Calculated properties

Crystal & Space group & measured & Functional & Result \\
\hline
As1 Ho1 O1 Zn1 & P4/nmm, tetragonal & - & r²SCAN & distance to the next conduction band 0.00 eV; hole mass 0.39 m_e; hole density of states mass 2.8 m_e; effective density of valence states at 300 K 1.2e+20 per cm³ \\
Ba1 O3 Zr1 & R-3, rhombohedral & Ba1 O3 Zr1 (cubic perovskite, Pm-3m): density 6.23 g/cm³ (theoretical density) & r²SCAN & energy above hull 126 meV/atom; cohesive energy 6.72 eV/atom; density 5.60 g/cm³ \\